PdGa6Ge2 (space group P-62m) by r2SCAN -> energy above the convex hull 147 meV atom⁻¹, atomization energy per atom 3.22 eV/atom, total DOS at the Fermi energy 0.37 per eV per atom, bare electronic specific heat coefficient γ 7.92 mJ/(mol K²), volumetric mass density 6.98 g/cc